First-principles data

According to vdW-DF-cx, the point defect Sn_In× in Ni₃InSnSe₂ [No. 166] (28-atom cell, from the pure elements) (remark: doubtful: it includes the strain energy of another functional's geometry) has a defect formation energy of 0.09 eV.